Simulation summary

I4/mmm Ba4Sb2O(101) on P-3m1 CaMg2Bi2(0001) by r2SCAN+rVV10 with HSE06 band edges => barrier height for electrons going from CaMg₂Bi₂ to Ba₄Sb₂O -0.22 eV